MoCoNi3 (space group Cm) was studied in r2SCAN meta-GGA (remark: doubtful), where its formation energy per atom equals 0.0 eV/atom.
In the lab, Tl6SeI4 (P4/mnc) shows a band gap of 1.86 eV. Tl6SeI4 (space group P4/mnc) was studied in PBE0, where its calculated band gap equals 2.9 eV.
Within PBE+D3, chalcopyrite CuGaS2 (space group I-42d) is found to have a frequency of the highest optical mode at Γ with LO–TO splitting of 384 1/cm.
Ru3Ge (space group Fm-3m) was studied in MACE-MPA-0 (machine-learned potential) (remark: without LO-TO splitting), where its maximum zone-center phonon frequency (no LO-TO splitting) equals 163 1/cm.
C14H14ClNO5 (space group P21) was studied in r2SCAN+rVV10 shifted to the HSE06 gap, where its RI (long-wavelength limit) equals 1.70, its high-frequency dielectric constant equals 2.90, its real refractive index (589 nm) equals 1.74, its zero-frequency electronic birefringence Δn(0) equals 0.228, its birefringence Δn at 589 nm equals 0.255 and its V_d equals 28.
Within r2SCAN+rVV10, Ba3Si2N2 (space group P21/m) is found to have a CIELAB lightness L* of 61, an a* value of 1, a CIELAB b* (+ yellow, − blue) of -1 and a chroma C* of 2.
Al on Ge's site in GeS2 (space group P42/nmc) was studied in r2SCAN+rVV10 with HSE06 band edges (remark: further charges may be stable), where its no. of unpaired electrons for defect charge 0 equals 1 and its no. of unpaired electrons for defect charge -1 equals 0.00.
Within DFT (PBEsol), ScRu2BP (space group Cmcm) (on the lattice of YRu2BP) is found to have a calculated band gap of 0.0 eV.
Within DFT-LDA, LaBi2Sc3O9 (space group Cm) is found to have a directional harmonic mean hole mass ⟨1/m_h*⟩⁻¹ of 1.254 m_e.
CoNi (space group R-3m) was studied in TM, where its volume equals 10 Å^3/atom.
FeAlO3 (space group R-3) was studied in r2SCAN+U, where its E_above_hull equals 38 meV per atom and its volumetric mass density equals 4.63 g/cm³.
Ca3InP3 (space group Pnma) was studied in r2SCAN shifted to the HSE06 gap, where its refractive index n along [100] at λ = 589 nm equals 3.31, its refractive index n_b at 589 nm equals 3.29 and its refractive index n_c at 589 nm equals 3.43.
Hf3NbN (space group Pm-3m) was studied in r2SCAN meta-GGA, where its absorption cross section per particle volume (C_abs/V) for a small sphere immersed in water, 400 to 700 nm equals 15 μm²/μm³ and its absorption cross section per particle volume (C_abs/V) for a small sphere immersed in water, 700 to 1350 nm equals 4.6 μm²/μm³.
ZrFe4Rh (space group F-43m) was studied in r2SCAN meta-GGA, where its unscreened free-carrier plasma energy ħω_p equals 3.21 eV, its lowest volume plasmon energy E_p equals 9.48 eV, its localized surface plasmon resonance quality factor −ε_1/ε_2 at 633 nm equals 0.24, its solar absorptance α_s (opaque) equals 38 %, its visible light transmittance of a 10 nm film equals 19 % and its absorptive part ε_2 of the interband dielectric function averaged from 800 to 2500 nm equals 47.
Within HSE06 + SOC, La4N2S3 (space group Pnnm) is found to have an a-axis Seebeck coefficient α_a (undoped, T = 900 K) of -382 μV/K, a Seebeck tensor component S_bb at 900 K without doping of -1163 μV/K and a thermoelectric power of the undoped crystal parallel to the c axis at 900 K of 176 μV/K.
Within r2SCAN+rVV10, Ba2Pd2SbAs (space group P-6m2) is found to have a stiffness matrix element C11 of 113 GPa, a stiffness matrix element C12 of 74.5 GPa, a stiffness matrix element C13 of 30.8 GPa, a stiffness matrix element C33 of 82.7 GPa and a stiffness matrix element C44 of 25.4 GPa.
Within HSE06 hybrid DFT, TiNb2Te4Se2 (space group R3m) is found to have a largest magnitude of the magnetisation integrated over one Nb-centred atomic sphere of 0.67 Bohr magnetons.
Li2Al2Si3O10·2H2O (space group Fdd2) was studied in r2SCAN meta-GGA, where its high-frequency dielectric constant equals 2.26, its ionic permittivity equals 3.82, its optical refractive index equals 1.50, its n_max − n_min equals 0.010, its reflectivity below the band gap equals 0.040 and its electronic polarizability volume equals 18.6 Å³ per formula unit.
Within r2SCAN meta-GGA, K12Ga5Ge7H41 (space group Pm) is found to have a ΔE for H2 release of 0.19 eV per molecule.
Within r2SCAN meta-GGA, AcScO2S (space group P4mm) is found to have an absolute value of the nuclear quadrupole coupling constant of sulfur of 2.97 MHz and a highest S NQR frequency of 1.48 MHz.
MoZn2Al (space group P4/mmm) was studied in r2SCAN meta-GGA, where its saturation magnetization equals 0.095 T and its spin polarization at E_F equals 38 %.
SrCdBiF (space group P4/nmm) (-2% uniaxial strain along [110]) was studied in PET-OMat-S (machine-learned potential), where its min. optical phonon freq. at Γ (imag. as negative) equals 42.00 1/cm.
In the lab, SiO2 (quartz, P3121) shows a refractive index of 1.54 (at 633 nm). In the lab, SiO2 (α-quartz, P3121) shows an exciton binding energy of 0.6 eV (single crystal, approximate, absorption edge minus first exciton peak). SiO2 (silicon(IV) oxide) (space group I-4) was studied in HSE06+BSE, where its binding energy E_bind of the lowest momentum-direct exciton equals 1.523 eV and its index of refraction at 589 nm (excitons included) equals 1.481.
Ag5Cl8 (space group C2/m) was studied in r2SCAN+rVV10, where its plasma frequency ω_p equals 1.46 eV, its √⟨v_F²⟩ equals 2.21 ×10⁵ m/s, its product of resistivity and mean free path equals 57.8 ×10⁻¹⁶ Ω m², its lowest Drude plasma frequency equals 0.41 eV, its largest principal plasma frequency equals 2.36 eV and its product of resistivity and electron mean free path along the most favourable axis equals 23.3 ×10⁻¹⁶ Ω m².